Simulation summary

Au4InBi [R3] by DFT (PBEsol) => unit-cell volume (hexagonal axes, Z = 3) 366.1 Å³
RaAsH [R3m] by TM => unit-cell volume (hexagonal axes, Z = 3) 250.4 Å³